First-principles data

Calculations on orthorhombic YSb3 (Pmm2, #25) with r²SCAN+rVV10 yield an EFG Vzz (Y) of 1.40 ×10²¹ V/m² and a (Vxx − Vyy)/Vzz at the Y site of 0.68.
With r²SCANh+SOC, we obtain for rhombohedral MgGa2HfO6 (R3, #146) (uniaxial [11-20] strain of -2.4%) a calculated min. direct gap of 5.295 eV.
Calculations on Pr2RhNpO8 (P-1) with DFT-r2SCAN yield a volume per atom of 15 Å^3/atom.
Calculations on monoclinic titanium diphosphate (P2_1/c, #14) with DFT-r2SCAN yield a calculated bandgap of 3.1 eV.
With r²SCAN+rVV10, we obtain for Pnma Ca2Ge(100) on R-3m Ba2PCl(10-14) a separation work of 1.05 J/m^2, a shortest distance across the interface of 2.73 Å and an interface dipole Δ of -0.226 eV.
Calculations on Ta4Ga2N (Pbam) with DFT-r2SCAN yield an absolute value of the nuclear quadrupole coupling constant of nitrogen of 0.219 MHz and a highest zero-field quadrupole resonance frequency of the N nuclei of 0.218 MHz.
With PBEsol+DMFT, we obtain for hexagonal VPt3 (P6_3/mmc, #194) a long-time d-shell moment in the paramagnet (maximum over sites) of 0.643 μ_B, a largest instantaneous d-shell magnetic moment of 1.969 μ_B and a quasiparticle mass enhancement of 1.294.
With DFT-r2SCAN, we obtain for monoclinic BaAs2O6 (C2/c, #15) an electron effective mass m* of 0.50 m_e.
Calculations on conduction electrons in orthorhombic ZnBeS2 (Pmc2_1, #26) with HSE06 + SOC yield a thermoelectric power (TEP) at 300 K with doping of 1e+18 per cubic centimetre of -501 μV K⁻¹, a thermoelectric power (TEP) at 300 K with doping of 1e+19 per cubic centimetre of -306 μV K⁻¹, a thermoelectric power (TEP) at 300 K with doping of 1e+20 per cubic centimetre of -138 μV K⁻¹ and a thermoelectric power (TEP) at 300 K with doping of 1e+21 per cubic centimetre of -50 μV K⁻¹.
Calculations on BeSi12O24 (P1) (no spin) with DFT-r2SCAN yield a heat of formation of -2.9 eV atom⁻¹.
Calculations on vanadium incorporated on the Zn sublattice in orthorhombic HgZn2S3 (Fdd2, #43) (8a (0, 0, 1.0), allowed μi giving the lowest defect ΔHf) with r²SCAN with HSE06 band edges yield a ΔHf (EF = E_VBM + Eg/2) of 0.56 eV.
Calculations on holes in monoclinic Mg3Al2N4 (C2/c, #15) with r²SCAN + SOC yield a thermoelectric power (TEP) at 300 K with doping of 1e+18 per cubic centimetre of 658 μV K⁻¹, a thermoelectric power (TEP) at 300 K with doping of 1e+19 per cubic centimetre of 460 μV K⁻¹, a thermoelectric power (TEP) at 300 K with doping of 1e+20 per cubic centimetre of 265 μV K⁻¹ and a thermoelectric power (TEP) at 300 K with doping of 1e+21 per cubic centimetre of 94 μV K⁻¹.
With DFT-r2SCAN, we obtain for cubic Cr3Ru2Al8 (I-43m, #217) a maximum local magnetic moment of 2.98 μ_B, a magnetization of 0.00 T, a magnitude of the spin polarization at the Fermi level of 0.00 % and a ferromagnetic stabilization energy relative to the lowest competing magnetic order of -205.4 meV per magnetic atom.
Calculations on B vacancy in Ag2B2SeS3 (C2) with DFT-HSE06 (remark: further charges may be stable) yield a transition level (+/-) above Ev of 0.65 eV, a transition level (+/-) below Ec of 2.10 eV, a double acceptor level (-/2-) above Ev of 1.08 eV, a double acceptor level (-/2-) below Ec of 1.66 eV, a triple acceptor level (2-/3-) above Ev of 1.21 eV and a triple acceptor level (2-/3-) below Ec of 1.53 eV.
Calculations on holes in monoclinic HfVO4F (C2/m, #12) with r²SCAN + SOC (remark: The holes are so heavy that they may hop rather than move in bands, which the calculation assumes) yield a thermoelectric power (TEP) at 300 K with doping of 1e+18 per cubic centimetre of 783 μV K⁻¹, a thermoelectric power (TEP) at 300 K with doping of 1e+19 per cubic centimetre of 585 μV K⁻¹, a thermoelectric power (TEP) at 300 K with doping of 1e+20 per cubic centimetre of 386 μV K⁻¹ and a thermoelectric power (TEP) at 300 K with doping of 1e+21 per cubic centimetre of 185 μV K⁻¹.
Calculations on type-B CoSi2 contact on Si(111), CoSi2(111)∥Si(111), with Ga dopant atoms on interfacial Si sites (0.65·10¹⁴ at./cm²) with DFT-r2SCAN (remark: an idealized interface; this method failed its lab check) yield an n-SBH shift relative to the undoped interface of 0.02 eV.
Calculations on SnSe3 (P21/m) with HSE06 + SOC yield an electrical conductivity per relaxation time σ/τ of the undoped material at 300 K of 40 ×10¹⁸ per Ω m s, an electrical conductivity per relaxation time σ/τ of the undoped material at 600 K of 44 ×10¹⁸ per Ω m s and an electrical conductivity per relaxation time σ/τ of the undoped material at 900 K of 51 ×10¹⁸ per Ω m s.
Calculations on conduction electrons in orthorhombic monocalcium gallate (Pna2_1, #33) with r²SCAN + SOC yield a peak thermoelectric power factor per relaxation time at 300 K of 2.5 ×10¹⁰ W/(m K² s), a peak thermoelectric power factor per relaxation time at 600 K of 7.0 ×10¹⁰ W/(m K² s) and a peak thermoelectric power factor per relaxation time at 900 K of 13 ×10¹⁰ W/(m K² s).
Calculations on rhombohedral Tl2Cd(CO3)2 (R-3m, #166) with r²SCAN+rVV10 yield an energy above the hull (EAH) of 28 meV/atom, an E_coh of 4.86 eV atom⁻¹, a density of 6.78 g cm⁻³ and a heat of formation with spin-orbit effects included of -1.319 eV atom⁻¹.
With r²SCAN+U, we obtain for trigonal DyCrTeO6 (P-31c, #163) (evaluated at temperature T = 600 K) a lattice thermal conductivity κL of 5.6 W/(m·K), a lattice thermal conductivity κ_pure of isotopically pure material of 5.6 W/(m·K), a κph with boundary scattering for 100 nm grains of 4.2 W/(m·K), a lattice thermal diffusivity of 1.8 mm²/s, a ρc_v of 3.09 MJ/(m³ K) and an anharmonic phonon line width in % of frequency (heat-capacity-weighted average) of 1.8.
Calculations on Sr3Pd7Zn2 (R-3m) with DFT-r2SCAN yield an average imaginary part of the interband relative permittivity (800–2500 nm) of 31.
With r²SCAN with HSE06 band edges, we obtain for Mn incorporated on the Ca sublattice (MnCa) in rhombohedral Ba2CaC6O6N6 (R-3, #148) (remark: further charges may be stable) a zero-phonon line for electron capture in charge state +1 of 4.26 eV, a Franck-Condon shift dFC for capture of an electron by a center of charge +1 of 1.23 eV, an average vibrational quantum for electron capture by a centre of charge +1 of 87 meV, a lower-bound Huang-Rhys factor for capture of an electron by the defect with charge +1 of 14.2, a classical electron capture barrier for charge state +1 of 1.86 eV and a luminescence band maximum for radiative capture of an electron by the defect with charge +1 of 3.03 eV.
With r²SCAN+rVV10, we obtain for monoclinic Cs2Pm2PuS6 (C2/m, #12) (remark: 4f levels left out) an energy above the hull (EAH) of 20 meV/atom, a density of 4.64 g cm⁻³ and a total mag. moment w/o 4f contribution of 0.00 μB per formula unit.
With r²SCAN+rVV10, we obtain for monoclinic PbGaO2Cl (P2_1/m, #11) an EFG Vzz (Pb) of 27.1 ×10²¹ V/m², a (Vxx − Vyy)/Vzz at the Pb site of 0.59, an EFG Vzz (Ga) of -9.08 ×10²¹ V/m², a (Vxx − Vyy)/Vzz at the Ga site of 0.51, an absolute value of the nuclear quadrupole coupling constant of gallium of 37.6 MHz and a highest zero-field quadrupole resonance frequency of the Ga nuclei of 19.6 MHz.